First-principles data

r2SCAN+U run on BaCo(SO₄)₂ (space group P4/ncc) finished: cell volume V (48 atoms) = 653.8 Å³, volume per atom = 13.62 Å³
revTPSS run on Rb(H₂SeO₃)(HSeO₃) (space group P2₁2₁2₁) finished: cell volume V = 717.1 Å³, number of atoms in the cell = 48
r2SCAN+U run on Na2TlFeO4 (space group P2/m) finished: cell volume V (Z = 1) = 96.56 Å³
LDA run on hcp Ni finished: cell volume V = 20.21 Å³, number of atoms in the cell = 2